{"compound": "CeCo2P2", "space_group": "I4/mmm", "method": "r2SCAN meta-GGA", "magnetic moment [μB/atom]": 0.00}
{"compound": "CaMgSi", "space_group": "P6̄2m, no. 189", "method": "r2SCAN meta-GGA", "magnetic moment [μB/atom]": 0.00}